Computed values

Q: What does DFT (r2SCAN) give for ZnNi6Mn (space group P4/mmm)?
A: The cell volume is 88.73 Å³, the number of formula units Z is 1 and the volume per atom is 11.09 Å³.